{"formula": "Zn2LaAs2", "sg": "P-3m1", "xc": "DFT-r2SCAN", "per-atom electron population of the occupied La(5d) states": 2.3, "DOS-weighted average of E − E_F over occupied La 5d states [eV]": -3.33, "per-atom electron population of the occupied La(4f) states": 0.2, "DOS-weighted average of E − E_F over occupied La 4f states [eV]": -2.28, "per-atom electron population of the occupied Zn(3d) states": 10, "DOS-weighted average of E − E_F over occupied Zn 3d states [eV]": -8.20}
{"formula": "glassy 68.4ZrO2-31.6Y2O3 (mol%)", "xc": "r2SCAN with HSE06's shift", "remark": "a learned potential made the glass", "theoretical E_Tauc [eV]": 5.258, "RI at 633 nm": 2.070}
{"formula": "InAuZn2Te4", "sg": "I-42m", "case": "temperature: 300", "xc": "Boltzmann equation in r2SCAN", "orientation-averaged phonon thermal conductivity at 300 K from r²SCAN Boltzmann transport calculations [W/m·K]": 1.03, "minimum principal component of κ_ph(300 K) from the BTE at the r²SCAN level [W/m·K]": 0.82, "r2SCAN Boltzmann-transport lattice thermal conductivity anisotropy (highest/lowest direction) at 300 K": 1.37, "mean relative phonon linewidth at 300 K (BTE, r2SCAN) [%]": 4.28, "fraction of the phonon thermal conductivity carried by interband tunneling at 300 K (r2SCAN BTE) [%]": 9.12}
{"formula": "SnMn16Ge", "sg": "C2/m", "case": "+2.4% [010] uniaxial strain", "xc": "DFT-PBEsol", "remark": "doubtful: the average over energy may be far from the value at the Fermi level itself, and can even change the other way", "density of states N(E) averaged over approximately E_F ± 0.4 eV [states/eV per atom]": 1.212}
{"formula": "Zn5Au4Cu2", "sg": "P2/m", "xc": "DFT-r2SCAN", "G-modulus [GPa]": 37.1, "E [GPa]": 101, "Poisson's ratio σ": 0.37, "density [g/cc]": 12.3, "bulk modulus [GPa]": 124, "universal anisotropy": 0.14}
{"formula": "Sc3MnTl4Se8", "sg": "R-3m", "xc": "r2SCAN+rVV10", "nearest-neighbour bond length d(Mn–Se) [Å]": 2.68, "nearest-neighbour bond length d(Sc–Se) [Å]": 2.71, "nearest-neighbour bond length d(Tl–Se) [Å]": 3.21}
{"formula": "BaMg2PtZn", "sg": "I4mm", "xc": "DFT-r2SCAN", "real permittivity ε′ at 633 nm": -11, "ε″(633 nm)": 10}
{"formula": "scheelite-type CaZnF4(001) deposited on orthorhombic Ta3N5(110)", "xc": "r2SCAN+rVV10", "work of separation per unit area [J/m²]": 1.12, "shortest interatomic distance across the interface [Å]": 1.91, "interfacial dipole shift [eV]": -0.525}
{"formula": "Ni3Ti/amorphous ZrO2 interface", "xc": "DFT-r2SCAN", "remark": "a learned potential made the glass", "vacuum WF of the gate electrode with the dielectric removed [eV]": 4.01, "W_sep (unrelaxed) [J/m²]": 2.94}
{"formula": "MgHfIn", "sg": "P63/mmc", "xc": "DFT-r2SCAN", "spectral reflectance R(λ) at 450 nm [%]": 54, "spectral reflectance R(λ) at 550 nm [%]": 55, "spectral reflectance R(λ) at 633 nm [%]": 50, "spectral reflectance R(λ) at 650 nm [%]": 49}
{"formula": "C16H22N8O", "sg": "C2", "xc": "r2SCAN+rVV10", "nearest-neighbour bond length d(H–O) [Å]": 1.00, "nearest-neighbour bond length d(H–N) [Å]": 1.02, "nearest-neighbour bond length d(C–H) [Å]": 1.08, "nearest-neighbour bond length d(C–N) [Å]": 1.33, "first-neighbor distance r(N–N) [Å]": 1.36}
{"formula": "InSbS", "sg": "Cm", "xc": "r2SCAN+rVV10", "C46 [GPa]": 7.4}
{"formula": "Ba2MgAs2", "sg": "P21/c", "xc": "r2SCAN+rVV10", "average Bader charge of Ba [e]": 1.29, "average Bader charge of Mg [e]": 1.56, "average Bader charge of As [e]": -2.07}
{"formula": "MnSiO3 clinopyroxene", "xc": "r2SCAN+D3", "remark": "D3 may have made this false", "elastic tensor component C33 [GPa]": 127, "elastic tensor component C44 [GPa]": 55.8, "elastic tensor component C66 [GPa]": 54.8}
{"formula": "Ca3ZnIn", "sg": "Cmcm", "xc": "DFT-r2SCAN", "C44 [GPa]": 27.0, "C55 [GPa]": 11.4, "C66 [GPa]": 25.9}
{"formula": "Sn2TiO6", "sg": "P4_2/mnm", "xc": "a fit to the RPA's screening (on r2SCAN's bands)", "inverse screening radius [Å⁻¹]": 1.42}